{"formula": "RuPdAs2S2", "sg": "P21", "xc": "r2SCAN+rVV10", "volume of the conventional unit cell (12 atoms) [Å³]": 199.3}
{"formula": "Sc2N", "sg": "R-3m", "xc": "DFT-PBEsol", "volume of the conventional unit cell (hexagonal axes, Z = 3) [Å³]": 140.1}
{"formula": "AgBa2Si", "sg": "R3m", "xc": "PET-OMAD-S (machine-learned potential)", "volume of the conventional unit cell (hexagonal axes, Z = 3) [Å³]": 474.5, "volume per atom [Å³]": 39.54}
{"formula": "Hf3Te4", "sg": "P63/m", "xc": "r2SCAN+rVV10", "volume of the conventional unit cell (14 atoms) [Å³]": 402.5}